With BEEF-vdW, we obtain for AgCuLa2 (space group Fm-3m, #225) a formation energy from the elements of -0.2 eV atom⁻¹. Calculations on MoW (space group C2/m, #12) with HSE (remark: doubtful: it includes the strain energy of another functional's geometry) yield a formation energy from the elements of 0.0 eV atom⁻¹. With r²SCAN, we obtain for AgGa(SeO4)2 (space group P-3) a formation energy from the elements of -0.9 eV atom⁻¹. With r2SCAN+U+rVV10, we obtain for FeReBr7 (space group Pc) a formation energy from the elements of -0.5 eV atom⁻¹. Calculations on Ge2Rh (space group Fm-3m, #225) with r²SCAN yield a formation energy from the elements of -0.3 eV atom⁻¹. Calculations on SrCuTe2 (space group Cmcm) with MACE-MPA-0 (machine-learned potential) yield a formation energy from the elements of -0.8 eV atom⁻¹. Calculations on AgAsCl6Na (space group C2, #5) with r2SCAN+SOC yield a formation energy from the elements of -0.9 eV atom⁻¹. Calculations on CuGaS2 (space group Cc, #9) with r²SCAN yield a formation energy from the elements of -0.7 eV atom⁻¹. Calculations on TiRe (space group Pm-3m) with vdW-DF3-opt2 yield a formation energy from the elements of -0.4 eV atom⁻¹. With PET-MAD-S 1.6 (machine-learned potential), we obtain for A15 Ta3Si (space group Pm-3n) a formation energy from the elements of -0.3 eV atom⁻¹. In the lab, Ta3Si (P42/n) shows a formation enthalpy of -36.9 kcal/mol, or -0.4 eV/atom (298 K). With GGA-PBEsol, we obtain for GaMgSSb (space group R3m, #160) a formation energy from the elements of -0.7 eV atom⁻¹. Calculations on BGe3Ta5 (space group P6_3/mcm, #193) with r²SCAN yield a formation energy from the elements of -0.5 eV atom⁻¹. With r²SCAN, we obtain for VCr2B2 (space group P4/mbm) a formation energy from the elements of -0.5 eV atom⁻¹. With r2SCAN+rVV10, we obtain for F8OS (space group P2_1, #4) a formation energy from the elements of -1.4 eV atom⁻¹. With LDA, we obtain for Ag5Cu2 (space group I4/mmm, #139) (remark: doubtful: it includes the strain energy of another functional's geometry) a formation energy from the elements of 0.1 eV atom⁻¹. With LDA, we obtain for InMo3 (space group Pm-3n, #223) a formation energy from the elements of 0.1 eV atom⁻¹.